Calculated properties

At the r²SCAN level, palladium(II) fluoride(111) surface (No. 205) (terminated by 3 F over F, from the bulk band edges) shows a surface electron affinity of 5.5 eV.
According to r²SCAN, a neutral N vacancy (site 5 of 7) in Ga4Al3N7 (Cm) (28-atom cell) has a mean outward shift of the defect site's first shell of neighbours of -0.047 Å and a largest shift of a host atom of 0.086 Å.
At the r2SCAN with spin–orbit coupling level, positive charge carriers (holes) in CLYC (cesium lithium yttrium chloride) shows a Seebeck coefficient at 900 K (doping 1e+18 per cm³) of 830 μV/K, a Seebeck coefficient at 900 K (doping 1e+19 per cm³) of 631 μV/K, a Seebeck coefficient at 900 K (doping 1e+20 per cm³) of 433 μV/K and a Seebeck coefficient at 900 K (doping 1e+21 per cm³) of 235 μV/K.
According to r²SCAN, the Zr-Ag-Zn compound Zr2AgZn (No. 99) has an interband ε2 (0.5 eV) of 66, an interband ε2 (0.75 eV) of 45, an interband ε2 (1 eV) of 41, an interband ε2 (1.25 eV) of 29, an interband ε2 (1.5 eV) of 25 and an interband ε2 (2 eV) of 27.